DFT results

1. HoIrIn [#189]: DFT (r2SCAN) (remark: 4f levels left out) E_hull 0.0 meV atom⁻¹, DOS at the Fermi level 0.59 per eV per atom, band value of the electronic specific heat coefficient 4.17 mJ/(mol K²), crystal density 12.5 g/cm^3, ΔEf with SOC -0.839 eV atom⁻¹
2. Sc3IrGa3Sn2 [#189]: DFT (r2SCAN) E_hull 28 meV atom⁻¹, E_coh 4.50 eV atom⁻¹, DOS at the Fermi level 0.26 per eV per atom, band value of the electronic specific heat coefficient 5.58 mJ/(mol K²), crystal density 7.30 g/cm^3, ΔEf with SOC -0.698 eV atom⁻¹
3. Mg2CuZn2 [Cmc21]: DFT (r2SCAN) E_hull 74 meV atom⁻¹, E_coh 2.16 eV atom⁻¹, DOS at the Fermi level 0.23 per eV per atom, band value of the electronic specific heat coefficient 2.70 mJ/(mol K²), crystal density 4.95 g/cm^3
4. L21 Co2FeGa: r2SCAN, quasi-harmonic to first order, at constant pressure, with the electrons' part, if any r2SCAN-calculated heat capacity Cp at room temperature 93.6 J/(mol K)
5. amorphous Si73C27 at 2.321 g/cm³: r2SCAN+rVV10 (remark: a learned potential made the glass) S_vib(300 K) 1.89 k_B per atom, vibrational zero-point energy 77.8 meV atom⁻¹
6. Mg5Ti [#51]: DFT (r2SCAN) E_hull 60 meV atom⁻¹, E_coh 2.15 eV atom⁻¹, DOS at the Fermi level 0.36 per eV per atom, band value of the electronic specific heat coefficient 5.16 mJ/(mol K²), crystal density 2.20 g/cm^3
7. FeNi5Zn4 [#123]: DFT (r2SCAN) E_hull 14 meV atom⁻¹, E_coh 3.59 eV atom⁻¹, DOS at the Fermi level 0.35 per eV per atom, band value of the electronic specific heat coefficient 8.2 mJ/(mol K²), crystal density 8.78 g/cm^3
8. Ag3InCl8 [#12]: r2SCAN+rVV10 E_hull 27 meV atom⁻¹, E_coh 2.76 eV atom⁻¹, DOS at the Fermi level 0.46 per eV per atom, band value of the electronic specific heat coefficient 13.0 mJ/(mol K²), crystal density 4.15 g/cm^3
9. YReCo [#74]: r2SCAN, quasi-harmonic to first order, at constant pressure, with the electrons' part, if any r2SCAN-calculated heat capacity Cp at room temperature 73.8 J/(mol K)
10. La2RhAg2 [#12]: DFT (r2SCAN) E_hull 61 meV atom⁻¹, E_coh 4.25 eV atom⁻¹, DOS at the Fermi level 0.57 per eV per atom, band value of the electronic specific heat coefficient 6.70 mJ/(mol K²), crystal density 7.98 g/cm^3
11. LiEu2IrO6 [P21/c]: DFT (r2SCAN) E_hull 0.0 meV atom⁻¹, E_coh 5.29 eV atom⁻¹, DOS at the Fermi level 0.68 per eV per atom, band value of the electronic specific heat coefficient 16.0 mJ/(mol K²), crystal density 8.45 g/cm^3, ΔEf with SOC -2.296 eV atom⁻¹
12. YbFeRhGe2 [#119]: DFT (r2SCAN) E_hull 30 meV atom⁻¹, E_coh 4.59 eV atom⁻¹, DOS at the Fermi level 0.56 per eV per atom, band value of the electronic specific heat coefficient 6.65 mJ/(mol K²), crystal density 9.28 g/cm^3, ΔEf with SOC -0.619 eV atom⁻¹
13. AuBi [#225]: r2SCAN+rVV10 E_hull 34 meV atom⁻¹, E_coh 3.15 eV atom⁻¹, DOS at the Fermi level 0.46 per eV per atom, band value of the electronic specific heat coefficient 2.20 mJ/(mol K²), crystal density 13.48 g/cm^3, ΔEf with SOC 0.085 eV atom⁻¹
14. EuCuSb [#194]: DFT (r2SCAN) 50 K vibrational entropy 21.6 J/(mol K), 100 K vibrational entropy 56.1 J/(mol K), 200 K vibrational entropy 102.0 J/(mol K), 298 K vibrational entropy 130.8 J/(mol K), 600 K vibrational entropy 182.4 J/(mol K), 1000 K vibrational entropy 220.5 J/(mol K)
15. Sr2Ca5Mg [#139]: DFT (r2SCAN) E_hull 49 meV atom⁻¹, E_coh 1.94 eV atom⁻¹, DOS at the Fermi level 1.28 per eV per atom, band value of the electronic specific heat coefficient 24.08 mJ/(mol K²), crystal density 1.93 g/cm^3
16. AuZn: DFT (r2SCAN) reaction volume change ΔV/V0 (elements → compound) -2.38 %, ΔHf -42.6 kJ/mol, reaction energy for formation from competing phases -9.2 kJ/mol, E 70.1 GPa, B 136 GPa, polycrystalline shear modulus 25 GPa